DFT results

When Sc2GeAt2 (space group R-3m) is calculated with rev-vdW-DF2, the conventional cell volume (hexagonal axes) is 441.9 Å³ and the number of formula units Z is 3.
When YGeSb (space group No. 63) is calculated with DFT-r2SCAN, the conventional cell volume is 290.2 Å³, the number of atoms in the cell is 12 and the volume per atom is 24.18 Å³.
We ran DFT-PBEsol on TiAu4 (space group I4/m) and found that its conventional cell volume is 165.2 Å³ and its number of formula units Z is 2.
We ran WC on WGe₂ (space group No. 139) and found that its conventional cell volume (6 atoms) is 89.99 Å³.
We ran vdW-DF-cx on Au3Li (space group P4/mmm) and found that its conventional cell volume is 64.42 Å³, its number of formula units Z is 1 and its volume per atom is 16.10 Å³.
When PbAs₂O₆ (space group No. 162) is calculated with r2SCAN+rVV10, the conventional cell volume is 113.2 Å³ and the number of formula units Z is 1.
When La₃Co₈ (space group No. 229) is calculated with DFT-r2SCAN, the conventional cell volume is 717.2 Å³ and the number of atoms in the cell is 44.
When Nb2Ni2GeSi (space group Pmc21) is calculated with r2SCAN+rVV10, the conventional cell volume is 164.0 Å³ and the number of formula units Z is 2.
We ran DFT-PBEsol on LiTa₄C₄ (space group No. 87) and found that its conventional cell volume is 217.4 Å³ and its number of atoms in the cell is 18.
We ran DFT-PBEsol on Ga5InP2As4 (space group R3) and found that its conventional cell volume (hexagonal axes) is 814.0 Å³, its number of formula units Z is 3 and its volume per atom is 22.61 Å³.
When low cristobalite (SiO₂) is calculated with non-SCC DFTB (tight binding), the conventional cell volume (12 atoms) is 162.2 Å³.
We ran DFT-r2SCAN on Zr₇VFeNi₇As₈ (space group No. 6) and found that its conventional cell volume (Z = 1) is 363.6 Å³.
We ran DFT-r2SCAN on Sc2CrGa3 (space group P63/mmc) and found that its conventional cell volume (12 atoms) is 206.4 Å³ and its volume per atom is 17.20 Å³.
We ran PET-OMat-S (machine-learned potential) on PtAg₅ (space group No. 65) and found that its conventional cell volume (Z = 2) is 207.5 Å³.
When Hf₅Rh₂In₄ (space group No. 55) is calculated with DFT-r2SCAN, the conventional cell volume is 441.3 Å³ and the number of formula units Z is 2.
We ran DFT-HSE06 on MgAsP (space group Pna21) and found that its conventional cell volume (Z = 4) is 300.0 Å³ and its volume per atom is 25.00 Å³.